First-principles data

With DFT-PBEsol, we obtain for Cd1 Sn4 Te5 (I4/m) a unit cell volume of 603.7 Å³ and a number of atoms in the cell of 20.
Calculations on Ir4 Ru1 (I4/m) with DFT-r2SCAN yield a unit cell volume (10 atoms) of 140.5 Å³.
With PET-OMat-S (machine-learned potential), we obtain for Mn3Co4Ge2 (P-3m1) a volume of the unit cell of 106.8 Å³, a number of atoms in the cell of 9 and a volume per atom of 11.86 Å³.
With DFT-PBE, we obtain for hexagonal diamond silicon (P6_3/mmc) a conventional cell volume of 82.01 Å³ and a number of atoms in the cell of 4.
With PET-OMAD-S (machine-learned potential), we obtain for As2 Cd1 Rb2 Sr1 (P-4m2) a unit cell volume (6 atoms) of 194.4 Å³.
Calculations on β-silicon nitride with DFT-PBEsol yield a volume of the unit cell of 146.5 Å³ and a number of formula units Z of 2.
Calculations on Be1 Ge1 Na2 Se4 (I-4) with DFT-r2SCAN yield a cell volume of 386.9 Å³ and a number of atoms in the cell of 16.
With DFT-r2SCAN, we obtain for C3 Ta2 W2 (R-3m) a volume of the conventional unit cell (hexagonal axes) of 247.0 Å³ and a number of atoms in the cell of 21.
With DFT-PBEsol, we obtain for CsCl-type SiRu a unit cell volume of 24.62 Å³ and a number of atoms in the cell of 2.
With SevenNet-0+D3(BJ) (machine-learned potential), we obtain for Cd1 Ge1 O6 Zn3 (R3m) a volume of the unit cell (hexagonal axes, 33 atoms) of 399.7 Å³ and a volume per atom of 12.11 Å³.
Calculations on Cs1 Ge1 Ir1 (P6_3/mmc) with DFT-r2SCAN yield a unit cell volume (Z = 2) of 178.5 Å³.
Calculations on Cu1 P1 Te2 (P-4m2) with DFT-PBEsol yield a unit-cell volume of 98.75 Å³, a number of formula units Z of 1 and a volume per atom of 24.69 Å³.
With DFT-PBEsol, we obtain for Ni2 Ti1 Zn1 (Fm-3m) a unit-cell volume (Z = 4) of 194.0 Å³ and a volume per atom of 12.12 Å³.
With DFT-PBEsol, we obtain for Ba4 S1 Se3 (Pm-3m) a cell volume V of 277.0 Å³, a number of formula units Z of 1 and a volume per atom of 34.63 Å³.
With vdW-DF2, we obtain for Ba1 Ge1 Pd1 Si2 (Fmm2) a conventional cell volume (Z = 4) of 468.6 Å³.
Calculations on tetragonal perovskite potassium niobate with PET-OMAD-S+D3(BJ) (machine-learned potential) yield a volume of the unit cell (Z = 1) of 62.76 Å³.
With PET-OMat-S (machine-learned potential), we obtain for Ag4TiS4 (I-42m) a volume of the unit cell of 405.7 Å³ and a number of atoms in the cell of 18.
With DFT-r2SCAN, we obtain for Ba1 Li2 O8 W2 (P2_1/c) a volume of the unit cell of 861.6 Å³ and a number of formula units Z of 4.
Calculations on Cd1 Se4 Zn3 (Pmn2_1) with DFT-HSE06 yield a conventional cell volume (16 atoms) of 392.5 Å³.
Calculations on Au4 Bi1 Sr1 (F-43m) with DFT-r2SCAN yield a unit cell volume (Z = 4) of 529.4 Å³.
Calculations on marcasite-type iron diselenide (Pnnm) with PET-OMAD-S (machine-learned potential) yield a unit-cell volume (Z = 2) of 95.31 Å³.
Calculations on neodymium oxytelluride (I4/mmm) with DFT-r2SCAN yield a unit cell volume (10 atoms) of 213.3 Å³.
With DFT-PBEsol, we obtain for Cs1 Ni2 O4 Rb3 (Amm2) a unit cell volume of 459.6 Å³ and a number of atoms in the cell of 20.
With PET-OMAD-S (machine-learned potential), we obtain for Ti2NbB6 (R-3m) a volume of the unit cell (hexagonal axes, Z = 3) of 232.5 Å³.